First-principles data

Zn2KRb2F7 [I4/mmm, No. 139]
functional: r²SCAN
hole mass (in the ab plane): 1.4 m_e

rock-salt SrS [Fm-3m], (210) surface, ending in SrS over SrS
functional: r²SCAN+rVV10
outer atoms move out from slab middle (Sr): -0.11 Å
outer atoms move out from slab middle (S): -0.01 Å

SnBe2GeAs4 [I-4, No. 82]
functional: r²SCAN + SOC
remark: The undoped crystal's own electrons and holes change the coefficient by 10 μV/K or more up to 10¹⁸ per cm³ at 900 K, and the second set's often at heavier doping and lower temperature too. Those values hang on the gap, and on giving electrons and holes the same relaxation time. r2SCAN usually makes a gap too narrow. HSE06 gives these bands a gap of 1.19 eV
undoped conductivity over relaxation time (a, 600 K): 0.0016 ×10¹⁸ per Ω m s
undoped conductivity over relaxation time (a, 900 K): 0.050 ×10¹⁸ per Ω m s
undoped conductivity over relaxation time (c, 600 K): 0.00091 ×10¹⁸ per Ω m s
undoped conductivity over relaxation time (c, 900 K): 0.030 ×10¹⁸ per Ω m s

MgO [Fm-3m], Cl migration by the interstitial mechanism, rock-salt, charge -1
functional: HSE06
migration barrier (in all three dimensions): 0.94 eV

β-BaHfP2O8
functional: r²SCAN
remark: has imaginary modes
electronic permittivity: 2.85
refractive index: 1.69
birefringence: 0.001
reflectance below the gap: 0.066
electronic polarisability: 16.4 Å³ per formula unit
highest polar longitudinal frequency: 1212 cm-1

Zn3Rh2Y [Cmcm, No. 63]
functional: r²SCAN
plasma frequency: 4.27 eV
rms Fermi velocity: 5.31 ×10⁵ m/s
resistivity times mean free path: 15.6 ×10⁻¹⁶ Ω m²
lowest plasma frequency: 3.04 eV
highest plasma frequency: 4.82 eV
resistivity times mean free path along best axis: 12.7 ×10⁻¹⁶ Ω m²

alpha-ZrBa2F8
functional: HSE06
calculated band gap: 8.47 eV

ZrCu3Se4 [Amm2, No. 38]
functional: r²SCAN
mean interband ε2 from 800 to 2500 nm: 6.0

ZnInGaSe4 [I-4]
functional: r²SCAN + SOC
undoped conductivity over relaxation time (900 K): 0.00021 ×10¹⁸ per Ω m s

AlPtTm [Pnma, No. 62]
functional: r²SCAN
highest phonon energy: 38 meV

Zn3Au5 [Immm, No. 71]
functional: r²SCAN
mean interband ε2 from 800 to 2500 nm: 27

GaSr3N3 [P63/m, No. 176], self-localized hole
functional: r²SCAN
trapping energy: 0.01 eV

Ag5Au4Ga [P-1]
functional: r²SCAN
resistivity times mean free path along worst axis: 13.2 ×10⁻¹⁶ Ω m²

Ca3Ga2P4 [C2/c], Ga on Ca's site, site 4e at 0 0.1 0.25
functional: r²SCAN with HSE06 band edges
remark: further charges may be stable
emission width at 300 K (electron capture at charge 0): 0.32 eV

PdNi8S8 [Fm-3m, No. 225]
functional: r²SCAN
wavelength (dip in reflectance): 650 nm
reflectance (dip in reflectance): 47 %

zinc-blende CdTe [F-43m], Na on Cd's site next to P on Te's site
functional: HSE06
remark: the host may rearrange around Na_Cd–P_Te(0); a lower state of Na_Cd–P_Te(0) may be missing
net spin moment (charge 0): 0 μB

C6H5NO7PbS [P-1, No. 2], p-type carriers
functional: r²SCAN + SOC
Seebeck coefficient at 600 K (doping 1e+18 per cm³): 697 μV/K
Seebeck coefficient at 600 K (doping 1e+19 per cm³): 499 μV/K
Seebeck coefficient at 600 K (doping 1e+20 per cm³): 301 μV/K
Seebeck coefficient at 600 K (doping 1e+21 per cm³): 99 μV/K

rhombohedral CdCl2 (0001)/cubic GaAs (111)A heterostructure, lattice match 2
functional: r²SCAN+rVV10 with HSE06 band edges
valence offset (film less substrate): -4.26 eV
conduction offset (film less substrate): -0.707 eV

YCaTe2 [R-3m, No. 166]
functional: r²SCAN+rVV10
field gradient Vzz (Ca): -0.01 ×10²¹ V/m²
field gradient Vzz (Y): -0.56 ×10²¹ V/m²
field gradient's asymmetry (Y): 0.00
field gradient Vzz (Te): 0.41 ×10²¹ V/m²
field gradient's asymmetry (Te): 0.00

Zr5Sb3S [P63/mcm, No. 193]
functional: r²SCAN
formation energy: -1.06 eV/atom

Sc3Si5 [Fdd2, No. 43]
functional: r²SCAN
interband ε2 (0.5 eV): 46
interband ε2 (0.75 eV): 39
interband ε2 (1 eV): 33
interband ε2 (1.25 eV): 34
interband ε2 (1.5 eV): 28
interband ε2 (2 eV): 23

Ba2LaAuO6 [Pmc21, No. 26]
functional: r²SCAN
formation energy: -2.21 eV/atom

V4MgO10 [Amm2, No. 38], titanium substituting for vanadium (9-fold site), 1-in-12 replacement
functional: r²SCAN
lattice constant a: 11.22 Å
lattice constant b: 3.601 Å
lattice constant c: 10.03 Å
mean distance from the doped site to its nearest neighbour: 1.680 Å
change in volume per atom: 0.376 %

CrNdOSe2 [C2/m, No. 12]
functional: r²SCAN
elastic constant (C44): 59.3 GPa
elastic constant (C55): 44.0 GPa
elastic constant (C66): 64.8 GPa
elastic constant (C15): -2.4 GPa
elastic constant (C25): -9.0 GPa
elastic constant (C35): 2.6 GPa

SnZn2Mg3 [P4/mmm, No. 123]
functional: r²SCAN
unscreened plasma energy of free electrons: 8.74 eV
least unscreened plasma energy over polarisations: 7.74 eV
lowest plasmon: 12.28 eV
plasmonic quality −ε1/ε2 at 633 nm: 1.3
sunlight absorbed by an opaque piece: 15 %
daylight through a 10 nm film: 18 %

chalcopyrite GaAgSe2, antisite gallium on the silver sublattice
functional: r²SCAN with HSE06 band edges
remark: further charges may be stable
transition level above valence band (+2/+1): 0.97 eV
transition level below conduction band (+2/+1): 0.43 eV
transition level above valence band (+1/0): 1.09 eV
transition level below conduction band (+1/0): 0.31 eV

Ca2Al2O5 [Fmmm], N on O's site, site 16n at 0.22 0 0.11
functional: r²SCAN with HSE06 band edges
emission width at 300 K (electron capture at charge 0): 0.74 eV

Al3Ru [Pm-3n, No. 223]
functional: PET-OMAD-S (machine-learned potential)
shear modulus (Hill average): 63.24 GPa
Young's modulus (Hill average): 165.5 GPa
elastic constant C11: 313.1 GPa
elastic constant C12: 59.73 GPa
elastic constant C44: 38.12 GPa
Poisson's ratio (Hill average): 0.309

Y8Ge5Sb [I-4, No. 82]
functional: r²SCAN
mean Bader charge (Y): 1.59 e
mean Bader charge (Ge): -2.17 e
mean Bader charge (Sb): -1.90 e

(1 0 0)-oriented Ac2CsF7 surface [Cmmm, No. 65], 7.8 Å thick film
functional: r²SCAN+SOC
remark: doubtful: it includes the strain energy of another functional's geometry
surface energy: 0.39 J/m2

ordered MgGa2.5Al0.5 [Pbam, No. 55]
functional: r²SCAN
volume: 17.6 Å³/atom

Ta4Ti3Ba2O18 [P21/c, No. 14]
functional: r²SCAN
nearest neighbours (Ti–O): 1.82 Å
nearest neighbours (Ta–O): 1.88 Å
nearest neighbours (Ba–O): 2.84 Å